We ran r²SCAN on RbCo2H6 (Fd-3m) and found that its net moment per formula unit is 1.00 μB.